Crystal & Symmetry & Theory & Result \\
\hline
Cs2ThI6 & Fm-3m, no. 225 & GGA-PBE & total spin moment 0.00 μB per formula unit \\
BaCaMgMoO6 & R3, no. 146 & r²SCAN & total spin moment 0.00 μB/formula unit \\
RbAgI3 & P21/c, no. 14 & r²SCAN & magnetic moment per formula unit 0.00 μB \\
MoGa2B & P2/c, no. 13 & r²SCAN & magnetic moment 0.00 μB/formula unit \\